Calculated properties

Crystal	Symmetry	Method	Unit cell volume (Z = 1) [Å³]
triclinic HgAg2GeTeSSe2	#1	r2SCAN	215.1